DFT-r2SCAN run on ordered Cd₀.₂₅Zn₀.₇₅O (space group P3m1) finished: Froehlich coupling parameter of the electron polaron = 0.536, electron polaron binding energy E_p = 34 meV, e⁻ polaron eff. mass = 0.17 mₑ, Fröhlich coupling constant α for holes = 1.89, stabilisation energy of the hole polaron = 123 meV, polaron mass for holes = 3.8 mₑ
DFT-r2SCAN run on Sr₂HfSnO₆ (space group P2₁/c) finished: Froehlich coupling parameter of the electron polaron = 1.92, electron polaron binding energy E_p = 128 meV, e⁻ polaron eff. mass = 0.58 mₑ, average ħω_LO = 65 meV
r2SCAN+rVV10 and r2SCAN run on CsPrS₂ (space group P6₃/mmc) finished: Froehlich coupling parameter of the electron polaron = 2.03, electron polaron binding energy E_p = 68 meV, e⁻ polaron eff. mass = 0.82 mₑ, average ħω_LO = 33 meV
DFT-r2SCAN run on Ba₂NF (space group R3̄m) finished: Froehlich coupling parameter of the electron polaron = 2.80, electron polaron binding energy E_p = 122 meV, e⁻ polaron eff. mass = 1.1 mₑ, Fröhlich coupling constant α for holes = 8.00, average ħω_LO = 42 meV
DFT-r2SCAN run on Ba₃Rh(BO₃)₃ (space group R3̄) finished: Froehlich coupling parameter of the electron polaron = 6.92, Fröhlich coupling constant α for holes = 12.4, average ħω_LO = 48 meV
DFT-r2SCAN run on sodium zinc orthosilicate (space group Pna2₁) finished: Froehlich coupling parameter of the electron polaron = 2.77, electron polaron binding energy E_p = 148 meV, e⁻ polaron eff. mass = 0.77 mₑ, average ħω_LO = 51 meV
DFT-r2SCAN run on lanthanum orthoniobate (space group Cmc2₁) finished: Froehlich coupling parameter of the electron polaron = 4.14, electron polaron binding energy E_p = 285 meV, average ħω_LO = 66 meV
DFT-r2SCAN run on ZnSe2O5 (space group C2/c) finished: Froehlich coupling parameter of the electron polaron = 3.77, electron polaron binding energy E_p = 188 meV, e⁻ polaron eff. mass = 3.8 mₑ, Fröhlich coupling constant α for holes = 4.25, stabilisation energy of the hole polaron = 219 meV, polaron mass for holes = 5.7 mₑ
DFT-r2SCAN run on MgZn₂BeO₄ (space group I4̄2m) finished: Froehlich coupling parameter of the electron polaron = 1.15, electron polaron binding energy E_p = 98 meV, e⁻ polaron eff. mass = 0.40 mₑ, Fröhlich coupling constant α for holes = 2.64, stabilisation energy of the hole polaron = 229 meV, polaron mass for holes = 3.7 mₑ
DFT-r2SCAN run on layered LiRhO2 (space group R-3m) finished: Froehlich coupling parameter of the electron polaron = 1.98, electron polaron binding energy E_p = 115 meV, e⁻ polaron eff. mass = 1.7 mₑ, Fröhlich coupling constant α for holes = 3.19, stabilisation energy of the hole polaron = 190 meV, polaron mass for holes = 6.0 mₑ
DFT-r2SCAN run on Ca2CuZn2P3 (space group P63/mmc) finished: Froehlich coupling parameter of the electron polaron = 0.561, electron polaron binding energy E_p = 21 meV, e⁻ polaron eff. mass = 0.56 mₑ, Fröhlich coupling constant α for holes = 0.465, stabilisation energy of the hole polaron = 18 meV, polaron mass for holes = 0.35 mₑ
r2SCAN+rVV10 and r2SCAN run on r-boron monosulfide (space group R3̄m) finished: Froehlich coupling parameter of the electron polaron = 0.120, electron polaron binding energy E_p = 10 meV, e⁻ polaron eff. mass = 0.48 mₑ, Fröhlich coupling constant α for holes = 0.142, stabilisation energy of the hole polaron = 12 meV, polaron mass for holes = 0.62 mₑ
DFT-r2SCAN run on Ag₃TiF₇ (space group R3m) finished: Froehlich coupling parameter of the electron polaron = 2.86, electron polaron binding energy E_p = 123 meV, e⁻ polaron eff. mass = 1.3 mₑ, average ħω_LO = 42 meV
DFT-r2SCAN run on Ti3TeO8 (space group P1) finished: Froehlich coupling parameter of the electron polaron = 4.77, electron polaron binding energy E_p = 434 meV, Fröhlich coupling constant α for holes = 5.41, average ħω_LO = 85 meV
DFT-r2SCAN run on Ba₃Pb₂(BO₃)₃Cl (space group C222₁) finished: Froehlich coupling parameter of the electron polaron = 5.90, Fröhlich coupling constant α for holes = 4.32, stabilisation energy of the hole polaron = 186 meV, polaron mass for holes = 3.2 mₑ, average ħω_LO = 40 meV
DFT-r2SCAN run on Tm₆UO₁₂ (space group R3̄) finished: Froehlich coupling parameter of the electron polaron = 10.1, average ħω_LO = 65 meV